Calculated properties

PBEsol run on Mg5PdZn2 [Fmmm], copper on the palladium site (Cu_Pd), 1 in 4 finished: mean distance from the doped site to its 10 nearest neighbours = 2.904 Å, change in volume per atom = 0.226 %